First-principles data

* ScAlB4 (Pmmm): DFT-r2SCAN volume of the conventional unit cell (Z = 1) 55.17 Å³, volume per atom 9.195 Å³
* ZnWN2 (P6_3mc, no. 186): DFT-r2SCAN unit cell volume 84.98 Å³, number of atoms in the cell 8